With DFT (r2SCAN), we obtain for Sr2Al2SiO7 (P21) a shear elastic modulus of 57 GPa and an E-modulus of 144 GPa.